Calculated properties

Crystal  Space group  System  Functional  Remark  Result
monoclinic Y<sub>4</sub>RuRh  C2/c, #15  -  r2SCAN  -  imaginary part of the interband dielectric function at 0.5 eV 69; imaginary part of the interband dielectric function at 0.75 eV 39; imaginary part of the interband dielectric function at 1 eV 32; imaginary part of the interband dielectric function at 1.25 eV 26; imaginary part of the interband dielectric function at 1.5 eV 21; imaginary part of the interband dielectric function at 2 eV 17
monoclinic PbSnS<sub>2</sub>  C2/m, #12  neutral Sn vacancy (site 1 of 3), 48-atom cell, from the pure elements  vdW-DF3-opt1  doubtful: it includes the strain energy of another functional's geometry  defect formation enthalpy ΔH<sub>f</sub> 1.49 eV
orthorhombic SrAg<sub>2</sub>TeSe<sub>4</sub>  Imma, #74  -  r2SCAN+rVV10  -  DOS at E<sub>F</sub> with SOC 0.21 per eV per atom
Z phase (TaCrN)  -  +1% biaxial strain in the (100) plane  r2SCAN-L  -  density of electronic states g(E) within roughly 0.2 eV on either side of the Fermi level 0.365 states/eV per atom; strain energy 3.495 meV per atom; ⟨σ<sub>∥</sub>⟩ (tension positive) 5.387 GPa
triclinic Ba<sub>3</sub>SrSi<sub>8</sub>O<sub>8</sub>N<sub>8</sub>  P1, #1  holes  HSE06+SOC  -  maximum PF/τ at 300 K 3.7 ×10¹⁰ W/(m K² s); maximum PF/τ at 600 K 8.5 ×10¹⁰ W/(m K² s); maximum PF/τ at 900 K 14 ×10¹⁰ W/(m K² s)
orthorhombic In<sub>3</sub>As<sub>2</sub>Sb  Cmc2<sub>1</sub>, #36  -  PET-OMAD-S (machine-learned potential)  -  enthalpy of formation -0.14 eV per atom
BeNiHfS4  P3m1  -  r2SCAN+rVV10  -  mass per unit volume 5.07 g/cm³; energy above the lowest-energy combination of other phases 43 meV per atom; cohesive energy (E<sub>coh</sub>) 5.20 eV per atom; N(E<sub>F</sub>) 0.12 per eV per atom
tetragonal Hg<sub>3</sub>BeSe<sub>4</sub>  I-42m, #121  holes  HSE06+SOC  -  Seebeck coefficient at 300 K and a carrier concentration of 1e+18 cm⁻³ 429 μV/K; Seebeck coefficient at 300 K and a carrier concentration of 1e+19 cm⁻³ 254 μV/K; Seebeck coefficient at 300 K and a carrier concentration of 1e+20 cm⁻³ 126 μV/K; Seebeck coefficient at 300 K and a carrier concentration of 1e+21 cm⁻³ 46 μV/K
orthorhombic Hf<sub>3</sub>ZnO  Cmcm, #63  -  r2SCAN  -  Fermi-level DOS projected onto Hf 5d orbitals (per eV per Hf atom) 0.73; Fermi-level DOS projected onto Zn 3d orbitals (per eV per Zn atom) 0.033; Fermi-level DOS projected onto O 2p orbitals (per eV per O atom) 0.043
ZrPt2Cu  P4/mmm  -  r2SCAN  -  Zr-site V<sub>zz</sub> 3.89 ×10²¹ V/m²; EFG asymmetry parameter η at the Zr site 0.00; abs(C<sub>Q</sub>) for Zr 16.6 MHz; highest Zr NQR frequency 4.97 MHz; Cu-site V<sub>zz</sub> 5.67 ×10²¹ V/m²; EFG asymmetry parameter η at the Cu site 0.00
rhombohedral Hf<sub>3</sub>Zr<sub>4</sub>TiN<sub>8</sub>  R-3m, #166  -  PBEsol  -  density of electronic states g(E) within roughly 0.4 eV on either side of the Fermi level 0.331 states/eV per atom
Ba2LaF8  Immm  -  r2SCAN  -  Ba 5p electron count per atom (filled states) 5.9; barium 5p band centre (filled states only, Fermi level at zero) -8.45 eV; La 5d electron count per atom (filled states) 0.9; lanthanum 5d band centre (filled states only, Fermi level at zero) -2.19 eV; La 4f electron count per atom (filled states) 0.2; lanthanum 4f band centre (filled states only, Fermi level at zero) -1.31 eV
tetragonal Al<sub>2</sub>AsP  P-4m2, #115  P vacancy  r2SCAN with HSE06 band edges  further charges may be stable  number of unpaired electrons in the +3 charge state 0.00; number of unpaired electrons in the +1 charge state 0.00; number of unpaired electrons in the 0 charge state 1; number of unpaired electrons in the -1 charge state 0.00
hexagonal BaPdSb  P6<sub>3</sub>/mmc, #194  -  r2SCAN+rVV10  -  G 22.5 GPa; Young's modulus of elasticity 59.7 GPa; ν 0.33; mass per unit volume 6.81 g/cm³; hydrostatic bulk modulus 55.2 GPa; universal elastic anisotropy (A<sub>U</sub>) 0.59
SrPbC4N4S4  C2  -  HSE06  -  ⟨d<sub>NN</sub>⟩ (Sr site, 4-fold coordination) 2.674 Å
tetragonal Sr<sub>6</sub>SnSiO<sub>2</sub>  P4/mmm, #123  on the lattice of Ca6SnSiO2  PBEsol  -  K<sub>0</sub> 113 GPa